cubic Co<sub>2</sub>TiSi [Fm-3m, cubic] by r²SCAN, quasi-harmonic to first order -> α<sub>V</sub>/3 at room temperature (r2SCAN) 8.0 ×10⁻⁶ K⁻¹, linear thermal expansivity α averaged from 300 K to 1000 K using the r2SCAN meta-GGA 8.7 ×10⁻⁶ K⁻¹, average Grüneisen parameter at room temperature (r2SCAN) 1.62, r2SCAN thermal pressure coefficient at room temperature 5.09 MPa/K
tetragonal BaSr<sub>2</sub>Mg [I4/mmm, tetragonal] by r2SCAN -> elastic stiffness constant C<sub>11</sub> 24.6 GPa, elastic stiffness constant C<sub>12</sub> 4.9 GPa, elastic stiffness constant C<sub>13</sub> 10.6 GPa, elastic stiffness constant C<sub>33</sub> 19.3 GPa, elastic stiffness constant C<sub>44</sub> 11.6 GPa, elastic stiffness constant C<sub>66</sub> 10.6 GPa